cobalt aluminum carbide (Co₆Al₂C) (#123) / PBEsol (remark: another spin order may be lower) / magnetic moment 4.00 μB per formula unit
strontium manganese chromium oxide (Sr₂MnCrO₆) (#123) / PBE (remark: other calculations of this phase find no net moment) / magnetic moment 5.00 μB per formula unit
intermetallic TaV₂Pt (#40) / r2SCAN / magnetic moment 0.00 μB per formula unit
yttrium magnesium sulfide (Y₂MgS₄) (#62) / r2SCAN / magnetic moment 0.00 μB per formula unit
intermetallic MnCoSn (#63) / HSE06 (remark: doubtful: it relaxed to a cell whose proportions differ from the given one's by over 8%; other calculations of this phase find no net moment) / magnetic moment 5.66 μB per formula unit
magnesium iridium boride (MgIr₂B₂) (#129) / r2SCAN / magnetic moment 0.00 μB per formula unit
Sc2Zr3N4 (P-3m1) / revTPSS (remark: the magnetic order is undecided) / magnetic moment 0.35 μB per formula unit
shortite Na₂Ca₂(CO₃)₃ / PBE / magnetic moment 0.00 μB per formula unit
intermetallic FeCo₃Ni₃ (#160) / r2SCAN / magnetic moment 10.38 μB per formula unit
copper manganese nickel fluoride (Cu₂MnNiF₇) (#74) / PBE+U (remark: another spin order may be lower) / magnetic moment 7.52 μB per formula unit
CuAl₂O₄ spinel / r2SCAN / magnetic moment 1.00 μB per formula unit
barium manganese gallium oxide (Ba₂₄Mn₇GaO₄₀) (#119) / r2SCAN+U (remark: the magnetic order is undecided) / magnetic moment 4.00 μB per formula unit
Cs2TiCl6 (Fm-3m) / r2SCAN+rVV10 / magnetic moment 0.00 μB per formula unit
intermetallic WIrTiAl (#216) / optB88-vdW / magnetic moment 0.40 μB per formula unit
lanthanum nickel copper arsenide (LaNi₃Cu₂As₃) (#63) / r2SCAN / magnetic moment 0.00 μB per formula unit
intermetallic Fe₄Co₂PdNi (#38) / PBEsol (remark: another spin order may be lower) / magnetic moment 14.90 μB per formula unit